CoIrSi2Sr [I-4m2, #119] by DFT-r2SCAN -> DOS(E_F) (with SOC) 0.27 per eV per atom
Ca2Ga4Ir3Zn [P-4m2, #115] by DFT-r2SCAN -> DOS(E_F) (with SOC) 0.48 per eV per atom
ScTi2W [P4/mmm, #123] by DFT-r2SCAN -> DOS(E_F) (with SOC) 0.90 per eV per atom, atomization energy per atom with SOC 5.13 eV atom⁻¹
Au2SiSb [R-3m] by DFT-r2SCAN -> DOS(E_F) (with SOC) 0.38 per eV per atom
AgPt3Sr4 [Pmm2, #25] by DFT-r2SCAN -> DOS(E_F) (with SOC) 0.29 per eV per atom
Hf2Ni2Ti [Immm, #71] by DFT-r2SCAN -> DOS(E_F) (with SOC) 0.96 per eV per atom, atomization energy per atom with SOC 5.50 eV atom⁻¹
CaGa2PtZn [Imm2, #44] by DFT-r2SCAN -> DOS(E_F) (with SOC) 0.44 per eV per atom
BaPt3GeSi [Cmcm] by DFT-r2SCAN -> DOS(E_F) (with SOC) 0.38 per eV per atom
Ca3PdPt2 [Cmmm, #65] by DFT-r2SCAN -> DOS(E_F) (with SOC) 0.29 per eV per atom
Ag2BiSe4Sn [R3m, #160] by DFT-r2SCAN -> DOS(E_F) (with SOC) 0.45 per eV per atom
In6IrRh5 [P2/m, #10] by DFT-r2SCAN -> DOS(E_F) (with SOC) 0.33 per eV per atom
MnSnSe4 [C2/m] by r2SCAN+rVV10 -> DOS(E_F) (with SOC) 0.14 per eV per atom
EuIn2Pb [P4/mmm] by DFT-r2SCAN -> DOS(E_F) (with SOC) 0.61 per eV per atom
Hf2Rh3Zn [P-3m1, #164] by DFT-r2SCAN -> DOS(E_F) (with SOC) 0.66 per eV per atom, atomization energy per atom with SOC 5.77 eV atom⁻¹
Nb6Ta2Ti [C2/m, #12] by DFT-r2SCAN -> DOS(E_F) (with SOC) 1.37 per eV per atom, atomization energy per atom with SOC 6.41 eV atom⁻¹
ordered Ba0.5Sr0.5Ni2Sn [P-6m2, #187] by DFT-r2SCAN -> DOS(E_F) (with SOC) 0.67 per eV per atom